Task: estimate the r2SCAN+U result for CuSbO3F (space group P-1, #2).
Answer: average Bader charge of Cu 1.30 e, average Bader charge of Sb 3.09 e, average Bader charge of O -1.21 e and average Bader charge of F -0.75 e

Q: What does MACE-MPA-0 (machine-learned potential) give for MgPd2Cu (space group Fm-3m, #225)?
A: The E_form is -0.48 eV/atom.

Q: What does r²SCAN give for PbCdZnF6 (space group P-31c, #163)?
A: The energy above hull (E_hull) is 42 meV atom⁻¹, the cohesive energy (E_coh) is 3.69 eV/atom, the calculated density is 5.92 g/cm3 and the formation energy per atom including spin-orbit coupling is -2.466 eV/atom.

Q: What does r²SCAN give for Ca5SeS4 (space group C2/m) (at 300 K)?
A: The κL,a is 9.3 W/(m K), the b-axis lattice thermal conductivity is 12 W/(m K) and the lattice thermal conductivity along [001] is 9.2 W/(m K).

Task: estimate the Meep, on r2SCAN result for Sc3ZrN4 (space group Cmmm, #65).
Answer: ER of the wire-grid polarizer (WGP) at 248 nm 27.5 dB and 248 nm transmittance as a wire-grid polarizer 47 %

Q: What does r2SCAN+rVV10 give for a Cs(110)/NbP(001) junction, fit 3?
A: The minimum distance across the interface d_min is 3.44 Å.

Task: estimate the r2SCAN+SOC result for p-type carriers in RbCa2Nb3O10 (space group P4/mmm, #123).
Answer: Seebeck coefficient S at T = 900 K and doping concentration 1e+18 cm⁻³ 811 uV/K, Seebeck coefficient S at T = 900 K and doping concentration 1e+19 cm⁻³ 612 uV/K, Seebeck coefficient S at T = 900 K and doping concentration 1e+20 cm⁻³ 414 uV/K and Seebeck coefficient S at T = 900 K and doping concentration 1e+21 cm⁻³ 211 uV/K

Task: estimate the vdW-DF-cx result for As4Se3 (space group R-3m, #166) (at a pressure of 3 GPa).
Answer: V/N 22.0 Å³ per atom

Task: estimate the r2SCAN+rVV10 result for C10H10AuCl5N2 (space group Ibam, #72).
Answer: splitting of the top two valence bands 0.03 eV

Task: estimate the HSE06 result for O on the I site (O_I) in NdBi2O4I (space group P4/mmm, #123) (remark: 4f levels left out).
Answer: trap level Et − Ev (-/+) 0.90 eV and trap depth Ec − Et (-/+) 1.15 eV

Q: What does AM05 give for AuMnS2 (space group P2/c)?
A: The DOS within ~0.4 eV of EF is 0.469 states/eV per atom, the electron spin polarization in an energy window around EF is -51.53 % and the largest atomic spin magnetic moment is 2.025 μ_B.

Task: estimate the r2SCAN+rVV10 result for an Al(111)/BiTaO4(010) junction (remark: this method failed a lab check: work of separation).
Answer: work per unit area to separate the interface into two free surfaces 0.829 J m⁻²